Formula; Symmetry; Method; Net magnetic moment per formula unit [μB]
MnFe3; Pm-3m, no. 221; DFT (LDA); 7.12
Fe10OF19; Amm2; r2SCAN+U+rVV10; 1.00